Calculated properties

Q: What does r2SCAN give for SmCo2B2 (space group I4/mmm) (remark: other calculations of this phase find no net moment)?
A: The magnetic moment is 5.69 μB per formula unit.

Q: What does PBE+U give for NiCrF5 (space group C2/c) (remark: other calculations of this phase find no net moment)?
A: The magnetic moment is 5.00 μB per formula unit.

Q: What does HSE06 give for Na24AuV7Cl48 (space group C2/m, #12)?
A: The magnetic moment is 2.00 μB per formula unit.

Q: What does r2SCAN give for Gd2Sc2Ge2C (space group I4/mmm)?
A: The magnetic moment is 0.00 μB per formula unit.

Task: estimate the r2SCAN+rVV10 result for V2BN (space group Cmcm, #63).
Answer: magnetic moment 0.00 μB per formula unit

Task: estimate the HSE06 result for CoRuAl (space group P3m1, #156) (remark: another spin order may be lower).
Answer: magnetic moment 2.68 μB per formula unit

Q: What does r2SCAN give for Nb5Co4Ge (space group Cm, #8) (remark: the magnetic order is undecided)?
A: The magnetic moment is 3.26 μB per formula unit.

Q: What does r2SCAN give for LiSbSe2 (space group R-3m, #166)?
A: The magnetic moment is 0.00 μB per formula unit.

Task: estimate the PBE result for Cr2O(PO4) (space group I41/amd).
Answer: magnetic moment 0.00 μB per formula unit

Q: What does r2SCAN give for Ba3Ti2Os2O12 (space group Pn-3m, #224)?
A: The magnetic moment is 0.00 μB per formula unit.

Task: estimate the HSEsol result for MnPd2Ga (space group Fm-3m, #225) (remark: another spin order may be lower).
Answer: magnetic moment 4.56 μB per formula unit

Q: What does r2SCAN give for Al3MoSi2O10 (space group Pm, #6)?
A: The magnetic moment is 0.00 μB per formula unit.

Task: estimate the HSE06 result for CuAlAsI (space group Pmm2, #25).
Answer: magnetic moment 0.00 μB per formula unit

Q: What does r2SCAN give for Pa2Fe3Co (space group Cmcm, #63)?
A: The magnetic moment is 0.00 μB per formula unit.

Task: estimate the PBEsol result for Ba7PbCl16 (space group Fm-3m, #225).
Answer: magnetic moment 0.00 μB per formula unit

Task: estimate the r2SCAN result for LaTiN2 (space group P4/nmm, #129).
Answer: magnetic moment 0.00 μB per formula unit

Task: estimate the r2SCAN result for NiAlSi (space group I4/mmm, #139).
Answer: magnetic moment 0.00 μB per formula unit

Q: What does r2SCAN give for RbBa11Th4Au24Zn8 (space group P6/mmm, #191)?
A: The magnetic moment is 0.00 μB per formula unit.

Task: estimate the r2SCAN+U result for NiSi2O5 (space group Pbam, #55).
Answer: magnetic moment 0.00 μB per formula unit

Task: estimate the r2SCAN result for U3AsP3 (space group R3c, #161).
Answer: magnetic moment 6.00 μB per formula unit

Task: estimate the r2SCAN result for SrNd2O4 (space group Pnma, #62) (remark: 4f moments left out).
Answer: magnetic moment 0.00 μB per formula unit

Task: estimate the r2SCAN result for Li3Sc5Ga3H5 (space group Imm2, #44).
Answer: magnetic moment 0.02 μB per formula unit

Q: What does HSE06 give for Li3AuS2 (space group Ibam, #72)?
A: The magnetic moment is 0.00 μB per formula unit.

Q: What does PBE give for Ni5Ta2S10 (space group P2/m, #10)?
A: The magnetic moment is 0.00 μB per formula unit.